DFT results

Calculations on rock-salt CaO (Fm-3m) with DD-r²SCANH yield an excess of the least direct gap over the band gap by DD-r2SCANH of 0.43 eV.
Calculations on CuAgAl2S3Te (P1) (P1 order with 50% unlike pairs) with PBEsol yield an energy relative to the P1 order with 67% unlike pairs of 50.02 meV/atom.
Calculations on Tb3InS (Pnma) with r²SCAN+rVV10 yield an energy of formation of -1.2 eV/atom.
Calculations on the zinc cobalt aluminum oxide Zn₃CoAl₈O₁₆ (P4̄m2) with r²SCAN+U yield a volume of 9 Å³/atom.
With optB88-vdW, we obtain for the titanium hafnium niobium oxide TiHf₂NbO₈ (Cmmm) (remark: doubtful: it includes the strain energy of another functional's geometry) an energy of formation of -3.4 eV/atom.
Calculations on Bi2B8O15 (P21) with r²SCAN yield a hole Frohlich coupling of 5.54 and a mean longitudinal polar phonon of 62 meV.
Calculations on the barium cerium uranium oxide Ba₃CeU₂O₉ (P3m1) with HSE06 yield a sizes of the largest moments within atomic spheres (U) of 1.62 μB and a sizes of the largest moments within atomic spheres (Ce) of 0.92 μB.
With r²SCAN+rVV10, we obtain for the niobium nickel telluride NbNi₂Te₃ (P2₁/m) an elastic constant (C46) of 10.8 GPa.
With N12-SX, we obtain for RbGeH₂ (C2) a mean electron mass of 0.42 m_e.
With r²SCAN with HSE06 band edges, we obtain for the point defect Hᵢ in ordered In₀.₇₅Ga₀.₂₅N (Cm) a transition level above valence band (+1/0) of 1.00 eV and a transition level below conduction band (+1/0) of 0.01 eV.
Calculations on the 99Ru Mössbauer spectrum of Ti6Ni5Ru (C2/m) with r²SCAN yield an isomer shift against Ru metal (Ru) of 0.20 mm/s, a quadrupole coupling (Ru) of -0.31 mm/s, a field gradient Vzz (Ru) of -4.05 ×10²¹ V/m² and a field gradient's asymmetry (Ru) of 0.12.
Calculations on interstitial Bi in YBiO4 (P2/c) with HSE06 yield a transition level above valence band (+5/+3) of 1.24 eV, a transition level below conduction band (+5/+3) of 0.92 eV, a transition level above valence band (+3/+1) of 1.91 eV and a transition level below conduction band (+3/+1) of 0.25 eV.